DFT results

Formula; Space group; Functional; Result; measured
Be₇Al₂SiB₂O₁₅; R3m, #160; r²SCAN; "shear modulus 117 GPa; Young's modulus 294 GPa"; -
SrSc4Ni5; P4/mmm; r²SCAN; "shear modulus 39.6 GPa; Young's modulus 104 GPa; Poisson ratio 0.31; density 5.52 g/cm³; hydrostatic bulk modulus 92.0 GPa; universal anisotropy index 0.17"; -
CoNi; P4/nmm; r²SCAN; "shear modulus 109 GPa; Young's modulus 282 GPa; Poisson ratio 0.29; density 9.20 g/cm³; hydrostatic bulk modulus 221 GPa; universal anisotropy index 0.96"; CoNi (fcc, Fm-3m): shear modulus 69.6 GPa, Young's modulus 183.4 GPa (tensile test)
ordered Ga₀.₇₅Al₀.₂₅N; P3m1, #156; r²SCAN; "shear modulus 118 GPa; Young's modulus 296 GPa"; -
NbMo₂Ge₆; C222, #21; r²SCAN; "shear modulus 120 GPa; Young's modulus 290 GPa; Poisson ratio 0.21; density 8.63 g/cm³; hydrostatic bulk modulus 166 GPa; universal anisotropy index 0.05"; -
CoNiZnGe; F4̄3m, #216; r²SCAN; "shear modulus 69.0 GPa; Young's modulus 182 GPa; Poisson ratio 0.32; density 8.97 g/cm³; hydrostatic bulk modulus 169 GPa; universal anisotropy index 0.85"; -
NiAuO₂; R3̄m, #166; r²SCAN+U; "shear modulus 50.3 GPa; Young's modulus 137 GPa; Poisson ratio 0.37; density 10.3 g/cm³; hydrostatic bulk modulus 158 GPa; universal anisotropy index 2.0"; -
Mn₂TiO₆; P2₁, #4; r²SCAN+U; "shear modulus 112 GPa; Young's modulus 282 GPa"; -
Fe4RhPd; F-43m; r²SCAN; "shear modulus 80.0 GPa; Young's modulus 210 GPa; Poisson ratio 0.31; density 9.31 g/cm³; hydrostatic bulk modulus 187 GPa; universal anisotropy index 0.50"; -
Zr₄CoRh; I422, #97; r²SCAN; "shear modulus 26.6 GPa; Young's modulus 74.1 GPa; Poisson ratio 0.40; density 7.56 g/cm³; hydrostatic bulk modulus 116 GPa; universal anisotropy index 1.5"; -
BaLa₂Se₃; P3̄m1, #164; r²SCAN+rVV10; "shear modulus 32.4 GPa; Young's modulus 82.8 GPa; Poisson ratio 0.28; density 5.96 g/cm³; hydrostatic bulk modulus 62.1 GPa; universal anisotropy index 2.3"; -
Zr6CoAs2; P-62m; r²SCAN; "shear modulus 71.1 GPa; Young's modulus 181 GPa; Poisson ratio 0.27; density 7.21 g/cm³; hydrostatic bulk modulus 131 GPa; universal anisotropy index 0.13"; -